DFT results

compound & symmetry & case & method & remark & E(0/1-) - E$_{VBM}$ [eV] & E$_{CBM}$ - E(0/1-) [eV] \\
\hline
Cu$_2$Ga$_2$SeS$_3$ & No. 5 & nitrogen-on-sulfur substitution, 2b (0, 0.24, 0.5) & r²SCAN with HSE06 band edges & further charges may be stable & 0.38 & 1.55 \\